At the r²SCAN+D3(BJ)-ATM level, tetragonal Hf2Ge (space group No. 140) shows a resistivity times mean free path, ρλ (along c) of 10.81 10⁻¹⁶ Ω m².
According to PW91, HfTaC2 (space group P4/mmm) (remark: doubtful: it includes the strain energy of another functional's geometry) has an energy of mixing from TaC and HfC in the Fm-3m structure of -20.84 meV/atom.
According to PBEsol+DMFT at 600 K with a fixed double counting, Heusler Co2TiAl (space group No. 225) has a magnetic ions' share of the states at the poorer edge of the gap by DMFT, taken as 0 if there is no gap or a wide band sets it of 0.0 %.
According to r2SCAN, orthorhombic TiSnO4 (space group No. 35) (temperature: 300) has a lattice thermal conductivity in its best direction at 300 K by the Boltzmann equation in r2SCAN of 18.16 W/(m K), a lattice thermal conductivity in its worst direction at 300 K by the Boltzmann equation in r2SCAN of 9.05 W/(m K), a ratio of the best direction's lattice thermal conductivity to the worst's at 300 K by the Boltzmann equation in r2SCAN of 2.01, a mean lattice thermal conductivity with one isotope of each element at 300 K by the Boltzmann equation in r2SCAN of 13.80 W/(m K), a mean width of the phonons, as a share of their frequency, at 300 K by the Boltzmann equation in r2SCAN of 2.9 % and a share of the lattice thermal conductivity that is tunnelling between modes at 300 K by the Boltzmann equation in r2SCAN of 3 %.